First-principles data

Task: estimate the r²SCAN result for Zr₆C₂NSe₃ (C2/m).
Answer: real relative permittivity (n² − k²) at 633 nm 2.9 and optical dielectric constant (imaginary part, 633 nm) 8.6

Q: What does r²SCAN give for YCu₈In₃ (R3m)?
A: The ħω_p is 3.7 eV, the rms Fermi velocity is 0.66 ×10⁶ m/s, the spin-summed Fermi-level DOS is 0.18 per eV per atom, the electron–phonon coupling constant λ is 0.17, the transport electron-phonon coupling constant is 0.17 and the phonon energy at 50% of the integrated transport EPC strength λtr is 12 meV.

Q: What does GGA-PBEsol give for Ta₂NbGeSi₅ (C2) (remark: without LO-TO splitting)?
A: The maximum zone-center phonon frequency (no LO-TO splitting) is 402 1/cm.

Q: What does r2SCAN with HSE06 band edges give for the β-Ga₂O₃(001)–Fe₂CuGe₂ interface (remark: this method failed its lab check)?
A: The p-type barrier height is 3.06 eV.

Task: estimate the r²SCAN result for the ZnO(10-10)–YIr interface.
Answer: interfacial energy -2.93 J m⁻²

Task: estimate the GGA-PBEsol result for Hg₄Sr₃ZnO₈ (R-3m).
Answer: elastic stiffness c44 3.11 GPa, maximum zone-centre vibrational frequency of the computational cell 674.5 1/cm, HgZnO₂–HgSrO₂ mixing energy (R-3m endmembers as reference) 58.13 meV per atom and Poisson's ratio (Voigt–Reuss–Hill average) 0.405

Task: estimate the r²SCAN result for Co₂ZnGa₂ (P4/mbm).
Answer: calculated VBM–CBM gap 0.00 eV

Q: What does r²SCAN give for SrMg2Au4 (I4/mmm)?
A: The avg. Bader vol. (Sr) is 17.3 Å3, the avg. Bader vol. (Mg) is 6.3 Å3 and the avg. Bader vol. (Au) is 28.4 Å3.

Task: estimate the rSCAN result for TiRu₄Zn₂Ge (P4/mmm).
Answer: enthalpy of formation -0.32 eV per atom

Q: What does r2SCAN and r2SCAN+rVV10 give for Y₂AgAuSe₄ (P-6m2) (remark: has imaginary modes)?
A: The ε(0) is 9.6.

Q: What does SevenNet-0 (machine-learned potential) give for Ga5Al3N4P4 (R3m)?
A: The elastic stiffness c44 is 40.60 GPa, the Poisson's ratio (Voigt–Reuss–Hill average) is 0.323, the estimated Vickers hardness (empirical correlation) is 6.095 GPa, the longitudinal wave velocity of the polycrystalline aggregate is 6.177 km/s, the polycrystalline shear wave velocity is 3.159 km/s and the θD^el is 421.3 K.

Task: estimate the r2SCAN+U result for Ra₂YCu₂CoO₇ (Pmmm).
Answer: calculated direct band gap 0.46 eV and calculated SOC-corrected band gap 0.43 eV